According to r²SCAN+SOC, electrons in Bi12O20Sn (I23) has a maximum power factor per unit relaxation time (PF/τ) at 300 K of 6.5 ×10¹⁰ W/(m K² s), a maximum power factor per unit relaxation time (PF/τ) at 600 K of 15 ×10¹⁰ W/(m K² s) and a maximum power factor per unit relaxation time (PF/τ) at 900 K of 20 ×10¹⁰ W/(m K² s).
At the r²SCAN+SOC level, HoNiBi (F-43m) (remark: The undoped crystal's own electrons and holes change the coefficient by 10 μV/K or more up to 10¹⁸ per cm³ at 300 K, up to 10¹⁹ at 600 K and up to 10²⁰ at 900 K, and the second set's often at heavier doping and lower temperature too. Those values, of which some even have their sign reversed, hang on the gap, and on giving electrons and holes the same relaxation time. In the DFT code and without spin-orbit coupling, HSE06 gives these bands a gap of 0.30 eV) shows an undoped Seebeck coefficient α at 300 K (scattering rate ∝ DOS) of 377 uV/K, an undoped Seebeck coefficient α at 600 K (scattering rate ∝ DOS) of 195 uV/K and an undoped Seebeck coefficient α at 900 K (scattering rate ∝ DOS) of 130 uV/K.
At the r²SCAN+rVV10 level, AuSbSr (I41md) shows a N(E_F) including spin-orbit coupling of 0.28 per eV per atom.
According to r²SCAN+rVV10 with HSE06 band edges, a zirconium substitutional on bismuth (ZrBi) in BiI3 (P-31m) (Δμ from equilibrium with the host's decomposition products) has an energy of formation for net charge +1 with the electron chemical potential at the VBM of -1.48 eV, an energy of formation for net charge 0 with the electron chemical potential at the VBM of 0.45 eV, an energy of formation for net charge -1 with the electron chemical potential at the VBM of 3.09 eV, an energy of formation for net charge -2 with the electron chemical potential at the VBM of 5.85 eV and an energy of formation for net charge -3 with the electron chemical potential at the VBM of 8.40 eV.
According to r²SCAN, LaPdPtSr (Amm2) (remark: metallic, and in good metals electrons carry most of the heat) has a Pugh's ductility index (B/G) of 2.47, a longitudinal wave speed c_L of 3.24 km/s, a transverse sound velocity of 1.66 km/s, a Debye velocity of 1.86 km/s, a T_Debye of 187 K and a κ_min of 0.42 W m⁻¹ K⁻¹.
At the r²SCAN level, Au2Mg9Sr (I41/amd) shows a Bader partial charge averaged over Sr sites of 1.31 e and a Bader partial charge averaged over Au sites of -4.48 e.
At the optB86b-vdW level, GePtTe (P213) shows a V/N of 20.9 Å³/atom.
At the r²SCAN level, Li2SO4·H2O (P21) shows a calculated E_g of the non-polar reference phase of 5.48 eV.